DFT results

According to DFT (r2SCAN), tetragonal MnAu4Mg3 [I4/mmm, #139] (remark: another spin order may be lower) has a net magnetic moment per formula unit of 4.25 μB.
At the DFT (r2SCAN) level, tetragonal CsIr2Ga2 [I4/mmm, #139] shows a magnetic moment of 0.00 μB/formula unit.
According to DFT-PBEsol, inverse perovskite Ti3InN has a total spin moment of 0.00 μB per formula unit.
According to DFT (r2SCAN), monoclinic LaOs2O6 [P21/m, #11] has a magnetic moment of 0.00 μB/formula unit.
According to DFT (r2SCAN), CsRb2AgF5 [Immm] has a total magnetic moment of 1.00 μB per formula unit.
According to r²SCAN+rVV10, tetragonal Pb2PoTe [P4/mmm, #123] has a total magnetic moment of 0.00 μB per formula unit.
At the rVV10 level, monoclinic cobalt diiodide [C2/m, #12] (remark: doubtful: the cell's symmetry or starting geometry may have kept it from a lower structure) shows a net moment of 0.08 μB/formula unit.
At the r²SCAN+rVV10 level, monoclinic Cs2Ag2HgAs2 [C2/m, #12] shows a magnetic moment per formula unit of 0.00 μB.
According to DFT (r2SCAN), tetragonal HoTiSi [P4/nmm, #129] (remark: 4f moments left out) has a net magnetic moment of 0.5 μB per formula unit.
According to r²SCAN+rVV10, tetragonal Ba13Hg2Te13 [I4/mmm, #139] has a magnetic moment of 0.00 μB per formula unit.
At the hybrid DFT (HSE06) level, trigonal Li3Cd2InS4 [P-3m1, #164] shows a magnetic moment of 0.00 μB per formula unit.
According to r²SCAN+rVV10, ErAsTe [Pnma] (remark: 4f moments left out) has a net moment of 0.00 μB per formula unit.
At the r²SCAN+rVV10 level, MnFe2Co2 [Immm] (remark: another spin order may be lower) shows a total spin moment of 11.95 μB per formula unit.
At the OFR2 level, Fe3AuN [Pm-3m] shows a net moment of 7.53 μB/formula unit.
According to DFT-PBE, tetragonal PtB3 [I4/mmm, #139] has a magnetic moment of 0.00 μB/formula unit.
At the r²SCAN+rVV10 level, orthorhombic caesium germanium chloride [P212121, #19] shows a magnetic moment of 0.00 μB/formula unit.
At the hybrid DFT (HSE06) level, Ca2NiO3F [P4/nmm] (remark: another spin order may be lower) shows a total spin moment per formula unit of 1.00 μB.
According to TM, cubic NbAgCo4 [F-43m, #216] (remark: doubtful) has a net moment of 4.07 μB/formula unit.
At the r²SCAN+rVV10 level, trigonal PdGeAs2 [P-3m1, #164] shows a net moment of 0.00 μB/formula unit.
According to r²SCAN+rVV10, monoclinic strontium azide [C2/c, #15] has a net moment of 0.00 μB per formula unit.
According to DFT (r2SCAN), monoclinic Ca4In7RhO16 [Pm, #6] has a net magnetic moment of 0.00 μB per formula unit.
According to optB86b-vdW, tetragonal CuTeBr [P4122, #91] has a magnetic moment of 0.00 μB/formula unit.
At the DFT (r2SCAN) level, β-trilithium phosphate shows a magnetic moment of 0.00 μB/formula unit.
At the DFT-PBE level, monoclinic Hf2WVO8 [C2/m, #12] (remark: another spin order may be lower) shows a total spin moment of 2.94 μB/formula unit.